First-principles data

Task: estimate the r2SCAN with HSE06 band edges result for a Ge_As center in tetragonal As2O5 (site at 0.1 0.1 0, multiplicity 4, Wyckoff letter a).
Answer: zero phonon line (electron capture at charge 0) 2.16 eV, relaxation energy (electron capture at charge 0) 1.30 eV, mean phonon energy (electron capture at charge 0) 64 meV, lower bound on the Huang Rhys factor (electron capture at charge 0) 20.4, classical barrier to nonradiative capture (electron capture at charge 0) 0.14 eV and emission peak if radiative (electron capture at charge 0) 0.86 eV

Task: estimate the r2SCAN+rVV10 with HSE06 band edges result for a Mg_In center in monoclinic In2Se2S (C2/m) (on the 4i (0.34, 0, -0.0) site) (remark: further charges may be stable; The perfect crystal gains by a distortion that a defect or a carrier set off in another calculation, so it is probably unstable at 0 K, and these numbers are for the undistorted form).
Answer: zero phonon line (electron capture at charge 0) 1.49 eV, relaxation energy (electron capture at charge 0) 0.42 eV, mean phonon energy (electron capture at charge 0) 22 meV, lower bound on the Huang Rhys factor (electron capture at charge 0) 18.9, classical barrier to nonradiative capture (electron capture at charge 0) 0.67 eV and emission peak if radiative (electron capture at charge 0) 1.06 eV

Q: What does r2SCAN with HSE06 band edges give for a Pb_i center in aragonite-type PbCO3 (remark: further charges may be stable)?
A: The zero phonon line (hole capture at charge 0) is 3.06 eV, the relaxation energy (hole capture at charge 0) is 0.79 eV, the mean phonon energy (hole capture at charge 0) is 47 meV, the lower bound on the Huang Rhys factor (hole capture at charge 0) is 16.7 and the emission peak if radiative (hole capture at charge 0) is 2.27 eV.

Task: estimate the r2SCAN+rVV10 with HSE06 band edges result for a N_Se center in orthorhombic CsYCdSe3 (Cmcm) (direct coordinates 0 0.94 0.25, Wyckoff symbol 4c) (remark: further charges may be stable).
Answer: zero phonon line (electron capture at charge 0) 2.57 eV, relaxation energy (electron capture at charge 0) 0.60 eV, mean phonon energy (electron capture at charge 0) 21 meV, lower bound on the Huang Rhys factor (electron capture at charge 0) 28.7, classical barrier to nonradiative capture (electron capture at charge 0) 1.61 eV and emission peak if radiative (electron capture at charge 0) 1.97 eV

Q: What does r2SCAN+rVV10 with HSE06 band edges give for F on S's site in Cu2Al2Te3S (C2)?
A: The zero phonon line (electron capture at charge 0) is 1.03 eV and the relaxation energy (electron capture at charge 0) is 0.91 eV.

Task: estimate the r2SCAN+rVV10 with HSE06 band edges result for a Cl_O center in monoclinic C16H12K2O6 (P2_1/c) (at (0.08, 0.66, 0.32) on a 4e lattice site).
Answer: zero phonon line (hole capture at charge 0) 2.67 eV, relaxation energy (hole capture at charge 0) 0.46 eV, mean phonon energy (hole capture at charge 0) 121 meV, emission peak if radiative (hole capture at charge 0) 2.21 eV and emission width at 300 K (hole capture at charge 0) 0.56 eV

Q: What does r2SCAN with HSE06 band edges give for a Mn_Sc center in orthorhombic BaAgScS3 (Pnma)?
A: The zero phonon line (electron capture at charge 0) is 1.36 eV.

Task: estimate the r2SCAN with HSE06 band edges result for O vacancy in Y3ScO6 (R-3) (site 18f at 0.03 0.21 0.4) (remark: further charges may be stable).
Answer: zero phonon line (hole capture at charge +1) 3.14 eV and mean phonon energy (hole capture at charge +1) 49 meV

Task: estimate the r2SCAN+rVV10 with HSE06 band edges result for a Mg_i center in rhombohedral ordered MgBr0.5Cl1.5 (R-3m) (remark: further charges may be stable).
Answer: zero phonon line (hole capture at charge +1) 5.03 eV, relaxation energy (hole capture at charge +1) 1.00 eV, mean phonon energy (hole capture at charge +1) 29 meV, lower bound on the Huang Rhys factor (hole capture at charge +1) 35.0, classical barrier to nonradiative capture (hole capture at charge +1) 4.05 eV and emission peak if radiative (hole capture at charge +1) 4.03 eV

Q: What does r2SCAN with HSE06 band edges give for a Li_Ga center in LiGaSi2O6 clinopyroxene (C2/c) (remark: The perfect crystal gains by a distortion that a defect or a carrier set off in another calculation, so it is probably unstable at 0 K, and these numbers are for the undistorted form)?
A: The zero phonon line (electron capture at charge -1) is 4.47 eV, the relaxation energy (electron capture at charge -1) is 1.23 eV, the mean phonon energy (electron capture at charge -1) is 86 meV, the lower bound on the Huang Rhys factor (electron capture at charge -1) is 14.3, the classical barrier to nonradiative capture (electron capture at charge -1) is 2.13 eV and the emission peak if radiative (electron capture at charge -1) is 3.24 eV.

Task: estimate the r2SCAN+rVV10 with HSE06 band edges result for a F_S center in monoclinic K2ThSeS2 (C2/m) (remark: further charges may be stable).
Answer: zero phonon line (hole capture at charge 0) 3.16 eV

Q: What does r2SCAN with HSE06 band edges give for a Ta_i center in beta-Li3TaO4?
A: The zero phonon line (hole capture at charge +3) is 3.58 eV, the relaxation energy (hole capture at charge +3) is 1.12 eV, the mean phonon energy (hole capture at charge +3) is 68 meV, the lower bound on the Huang Rhys factor (hole capture at charge +3) is 16.4 and the emission peak if radiative (hole capture at charge +3) is 2.46 eV.

Task: estimate the r2SCAN with HSE06 band edges result for Al on Zr's site in CaY2ZrO6 (R3) (remark: further charges may be stable).
Answer: zero phonon line (electron capture at charge 0) 4.65 eV, relaxation energy (electron capture at charge 0) 1.29 eV, mean phonon energy (electron capture at charge 0) 54 meV, lower bound on the Huang Rhys factor (electron capture at charge 0) 24.0, classical barrier to nonradiative capture (electron capture at charge 0) 2.18 eV and emission peak if radiative (electron capture at charge 0) 3.36 eV

Task: estimate the r2SCAN with HSE06 band edges result for a V_F center in rhombohedral CdSnF6 (R-3).
Answer: zero phonon line (hole capture at charge -1) 4.70 eV, relaxation energy (hole capture at charge -1) 1.58 eV, mean phonon energy (hole capture at charge -1) 39 meV, classical barrier to nonradiative capture (hole capture at charge -1) 1.53 eV, emission peak if radiative (hole capture at charge -1) 3.11 eV and emission width at 300 K (hole capture at charge -1) 0.73 eV

Task: estimate the r2SCAN with HSE06 band edges result for a Sr_i center in orthorhombic Sr2ZrO4 (Pbam) (remark: further charges may be stable).
Answer: zero phonon line (hole capture at charge +1) 4.09 eV, relaxation energy (hole capture at charge +1) 1.51 eV, mean phonon energy (hole capture at charge +1) 45 meV, classical barrier to nonradiative capture (hole capture at charge +1) 1.10 eV, emission peak if radiative (hole capture at charge +1) 2.58 eV and emission width at 300 K (hole capture at charge +1) 0.73 eV

Task: estimate the r2SCAN+rVV10 with HSE06 band edges result for a Pr_Cd center in orthorhombic Cs2CdSn3Se8 (P2_12_12_1) (remark: further charges may be stable).
Answer: zero phonon line (hole capture at charge -1) 1.75 eV, relaxation energy (hole capture at charge -1) 0.47 eV, mean phonon energy (hole capture at charge -1) 15 meV, lower bound on the Huang Rhys factor (hole capture at charge -1) 30.6, classical barrier to nonradiative capture (hole capture at charge -1) 0.87 eV and emission peak if radiative (hole capture at charge -1) 1.28 eV

Q: What does r2SCAN with HSE06 band edges give for a N_O center in columbite-type MgV2O6 (Wyckoff position 8d at (0.25, 0.36, 0.4)) (remark: further charges may be stable)?
A: The zero phonon line (hole capture at charge -1) is 1.81 eV, the relaxation energy (hole capture at charge -1) is 0.84 eV, the mean phonon energy (hole capture at charge -1) is 64 meV, the lower bound on the Huang Rhys factor (hole capture at charge -1) is 13.2, the classical barrier to nonradiative capture (hole capture at charge -1) is 0.28 eV and the emission peak if radiative (hole capture at charge -1) is 0.97 eV.

Q: What does r2SCAN with HSE06 band edges give for a Mg_Tm center in trigonal TmAcWO6 (P312)?
A: The zero phonon line (electron capture at charge 0) is 3.44 eV, the relaxation energy (electron capture at charge 0) is 1.64 eV, the mean phonon energy (electron capture at charge 0) is 42 meV, the lower bound on the Huang Rhys factor (electron capture at charge 0) is 38.9, the classical barrier to nonradiative capture (electron capture at charge 0) is 0.50 eV and the emission peak if radiative (electron capture at charge 0) is 1.80 eV.

Q: What does r2SCAN with HSE06 band edges give for a N_O center in cubic Y2O3 (Ia-3)?
A: The zero phonon line (electron capture at charge 0) is 3.19 eV, the relaxation energy (electron capture at charge 0) is 1.11 eV, the mean phonon energy (electron capture at charge 0) is 51 meV, the lower bound on the Huang Rhys factor (electron capture at charge 0) is 21.7, the classical barrier to nonradiative capture (electron capture at charge 0) is 0.98 eV and the emission peak if radiative (electron capture at charge 0) is 2.09 eV.

Q: What does r2SCAN with HSE06 band edges give for F vacancy in CsSi(P2O7)F (P21)?
A: The zero phonon line (hole capture at charge 0) is 4.90 eV, the relaxation energy (hole capture at charge 0) is 2.35 eV, the mean phonon energy (hole capture at charge 0) is 76 meV, the classical barrier to nonradiative capture (hole capture at charge 0) is 0.70 eV, the emission peak if radiative (hole capture at charge 0) is 2.56 eV and the emission width at 300 K (hole capture at charge 0) is 1.05 eV.

Task: estimate the r2SCAN with HSE06 band edges result for a Si_P center in monoclinic Na3BP2 (P2_1/c) (at (0.0, 0.72, 0.36) on a 4e lattice site).
Answer: zero phonon line (electron capture at charge 0) 1.33 eV, relaxation energy (electron capture at charge 0) 0.41 eV, mean phonon energy (electron capture at charge 0) 43 meV, lower bound on the Huang Rhys factor (electron capture at charge 0) 9.7, classical barrier to nonradiative capture (electron capture at charge 0) 0.50 eV and emission peak if radiative (electron capture at charge 0) 0.91 eV

Task: estimate the r2SCAN+rVV10 with HSE06 band edges result for a V_Sb center in hexagonal Rb3Sb (P6_3/mmc) (remark: further charges may be stable).
Answer: zero phonon line (electron capture at charge +2) 0.44 eV, relaxation energy (electron capture at charge +2) 0.14 eV, emission peak if radiative (electron capture at charge +2) 0.31 eV and emission width at 300 K (electron capture at charge +2) 0.20 eV

Task: estimate the r2SCAN+rVV10 with HSE06 band edges result for Se vacancy in Cd2ZnTe2Se (Cmc21).
Answer: zero phonon line (hole capture at charge +1) 0.91 eV, mean phonon energy (hole capture at charge +1) 7 meV and classical barrier to nonradiative capture (hole capture at charge +1) 0.00 eV

Task: estimate the r2SCAN with HSE06 band edges result for a Cr_Si center in zinc blende Ge0.5Si0.5 (F-43m) (remark: further charges may be stable).
Answer: zero phonon line (hole capture at charge -1) 0.69 eV, relaxation energy (hole capture at charge -1) 0.13 eV, mean phonon energy (hole capture at charge -1) 27 meV, lower bound on the Huang Rhys factor (hole capture at charge -1) 4.6, classical barrier to nonradiative capture (hole capture at charge -1) 0.63 eV and emission peak if radiative (hole capture at charge -1) 0.56 eV